monoclinic Ti3S4Te2 (No. 12)
functional: PBEsol+DMFT
electronic heat capacity coefficient: 6.741 mJ/(mol K²)

trigonal Nb4Mn6SiGe (No. 164)
functional: PBEsol+DMFT
electronic heat capacity coefficient: 144.6 mJ/(mol K²)

monoclinic Hf2VS4Te2 (No. 12), two-dimensional (2D) nanosheet, 1 layer
functional: PBEsol+DMFT
electronic heat capacity coefficient: 54.081 mJ/(mol K²)

rhombohedral Ni3InSnSe2 (No. 166)
functional: PBEsol+DMFT
electronic heat capacity coefficient: 8.386 mJ/(mol K²)